Calculated properties

MgGaAlTe2Se2 (P1) by r²SCAN => powder d_eff 31.1 pm/V, d_max for E(2ω) ∥ E(ω) 57.2 pm/V, Miller's rule coefficient Δ 0.205 pm/V
Aurivillius-phase Ta2Bi2CaO9 (Cmc21) by r²SCAN => powder d_eff 2.89 pm/V, d_max for E(2ω) ∥ E(ω) 5.36 pm/V, Miller's rule coefficient Δ 0.039 pm/V
GaInMg3O6 (R3m) by r²SCAN => powder d_eff 0.30 pm/V, d_max for E(2ω) ∥ E(ω) 0.67 pm/V, Miller's rule coefficient Δ 0.024 pm/V